FePt₆Au (P4/mmm, no. 123) by r2SCAN -> Vzz at the Fe nucleus -0.36 ×10²¹ V/m², quadrupole asymmetry parameter for iron 0.00
ZrOHI (R3̄m, no. 166), at 4 GPa by MN15-L -> computed electronic band gap 2.44 eV
CaSn4Te5 (I4/mmm), electrons by r2SCAN + spin-orbit coupling (remark: The undoped crystal's own electrons and holes change the coefficient by 10 μV/K or more up to 10¹⁹ per cm³ at 600 K and up to 10²⁰ at 900 K, and the second set's often at heavier doping and lower temperature too. Those values, of which some even have their sign reversed, hang on the gap, and on giving electrons and holes the same relaxation time. r2SCAN usually makes a gap too narrow. HSE06 gives these bands a gap of 0.32 eV) -> thermopower at 600 K for a doping level of 1e+18 cm⁻³ 27 μV K⁻¹, thermopower at 600 K for a doping level of 1e+19 cm⁻³ -240 μV K⁻¹, thermopower at 600 K for a doping level of 1e+20 cm⁻³ -166 μV K⁻¹, thermopower at 600 K for a doping level of 1e+21 cm⁻³ -97 μV K⁻¹
ErNiGe₂ (Immm, no. 71) by r2SCAN -> lightness in the CIE L*a*b* color space 76, CIELAB red-green coordinate a* -2, CIELAB b* 3, CIELAB chroma 4